Computed values

| Crystal | Space group | System | Method | Result |
|---|---|---|---|---|
| trigonal TiP2O6F2 | P-3m1 | p-type conduction | HSE06+SOC | Seebeck coefficient at 900 K (doping 1e+18 per cm³) 736 μV/K; Seebeck coefficient at 900 K (doping 1e+19 per cm³) 537 μV/K; Seebeck coefficient at 900 K (doping 1e+20 per cm³) 339 μV/K; Seebeck coefficient at 900 K (doping 1e+21 per cm³) 145 μV/K |
| Fd-3m MgAl2O4(100) on Fd-3m Si(110), fit 3 | - | - | r2SCAN+rVV10 with HSE06 band edges | valence offset (film less substrate) -4.15 eV; conduction offset (film less substrate) 2.01 eV |
| rhombohedral Ca2Pt3Zn | R-3m | - | PBEsol | density of states within about 0.4 eV of the Fermi level 0.370 states/eV per atom |
| Cu3Mn(PO4)4 | Pm | - | r2SCAN+U | magnetisation 0.18 T |